DFT-HSE06 gives the Cl_C–C_Si complex in 4H-SiC (remark: C_Si–Cl_C(-1) can rearrange into a lower defect; C_Si–Cl_C can rearrange into a lower defect; shallow levels aren't counted) a minimum stable charge of -1 e.

DFT-HSE06 gives the P_Si–La_Hf complex in zircon-type HfSiO4 (remark: La_Hf–P_Si(-4) has rearranged away from the named sites; some electrons of La_Hf–P_Si(-4) may be the host's own; La_Hf–P_Si(-4) may not be converged; shallow levels aren't counted) a minimum stable charge of -4 e.

DFT-HSE06 gives the point defect O_i in HfZrO4 [Pc, #7] (long-range-ordered alloy) (remark: shallow levels aren't counted) a minimum stable charge of -2 e.